Computed values

crystal & space group & system & theory & minimum optical phonon frequency ω_min at the Γ point (imaginary modes negative) [cm^-1] \\
\hline
CdZnSeTe & I212121 & at 2 GPa & Stillinger-Weber (force field) & 91.94 \\
ordered Cd0.75Hg0.25S & R3m, no. 160 & - & SG4 & 24.27 \\